Calculated properties

According to r2SCAN+rVV10, triclinic Ca4Al2(CO3)(OH)12·5H2O (space group P1, no. 1) has an elastic constant (C44) of 22.5 GPa, an elastic constant (C55) of 28.4 GPa, an elastic constant (C66) of 20.1 GPa, an elastic constant (C14) of -9.3 GPa, an elastic constant (C15) of 7.3 GPa and an elastic constant (C16) of 1.5 GPa.

At the r2SCAN meta-GGA level, monoclinic Ca2MgTe3 (space group Cc, no. 9) shows a lowest optical phonon at the zone centre (negative if imaginary) of 28.37 cm⁻¹, a mean electronic relative permittivity of 4.261 and a long-wavelength refractive index (mean over directions) of 2.064.

According to r2SCAN+rVV10, InSbSe2 (space group R-3m) has a permittivity at 633 nm (ε1) of -17 and a permittivity at 633 nm (ε2) of 38.

According to r2SCAN+rVV10 and r2SCAN, tetragonal ZnInAlSe4 (space group I-4, no. 82) has an electron Frohlich coupling of 0.513, an electron polaron binding of 15 meV, an electron polaron mass of 0.20 m_e, a hole Frohlich coupling of 0.970, a hole polaron binding of 28 meV and a hole polaron mass of 0.82 m_e.

At the HSE06+SOC level, holes in trigonal ZnSnTeO6 (space group P321, no. 150) shows a Seebeck coefficient at 900 K (doping 1e+18 per cm³) of 859 μV/K, a Seebeck coefficient at 900 K (doping 1e+19 per cm³) of 661 μV/K, a Seebeck coefficient at 900 K (doping 1e+20 per cm³) of 463 μV/K and a Seebeck coefficient at 900 K (doping 1e+21 per cm³) of 266 μV/K.

According to r2SCAN meta-GGA, tetragonal BeAl2SiN4 (space group I-42m, no. 121) has a lattice thermal conductivity along a at 300 K by the Boltzmann equation in r2SCAN of 102.01 W/(m K), a lattice thermal conductivity along b at 300 K by the Boltzmann equation in r2SCAN of 102.01 W/(m K), a lattice thermal conductivity along c at 300 K by the Boltzmann equation in r2SCAN of 118.49 W/(m K), a free path beyond which half of the heat is carried at 300 K by the Boltzmann equation in r2SCAN of 127.1 nm, a mean lattice thermal conductivity with one isotope of each element at 300 K by the Boltzmann equation in r2SCAN of 108.63 W/(m K) and a share of the heat-carrying phonons' scattering that is by four-phonon collisions at 300 K by the Boltzmann equation in r2SCAN of 2.4 %.

At the r2SCAN+U shifted to the HSE06 gap level, monoclinic SrV2(PO4)2·2H2O (space group C2/m, no. 12) shows a refractive index at 589 nm (at 20° from a) of 1.72, a refractive index at 589 nm (at 44° from c) of 1.74 and a refractive index at 589 nm (along b) of 1.75.

At the r2SCAN+U level, triclinic MnInCr2O6 (space group P1, no. 1) shows an elastic constant (C11) of 342 GPa, an elastic constant (C12) of 167 GPa, an elastic constant (C13) of 144 GPa, an elastic constant (C22) of 332 GPa, an elastic constant (C23) of 138 GPa and an elastic constant (C33) of 277 GPa.

At the HSE06 hybrid DFT level, PtS (space group P42/m) (temperature: 300) shows a lattice thermal conductivity along c at 300 K by the Boltzmann equation in HSE06 of 38.99 W/(m K).

According to r2SCAN meta-GGA, tetragonal Fr2AsOF5 (space group I4mm, no. 107) (at 3 GPa) has a mean electron effective mass of 0.68 m_e.

At the r2SCAN meta-GGA level, triclinic TaNi8Rh6 (space group P-1, no. 2) shows a formation energy of -0.09 eV/atom.

At the r2SCAN meta-GGA level, tetragonal TiPtAl2 (space group P4/mmm, no. 123) (cell parameters taken from TiCuAl2) shows a density of states within about 0.2 eV of the Fermi level of 0.460 states/eV per atom and a mean Fermi velocity of 5.131 10⁵ m/s.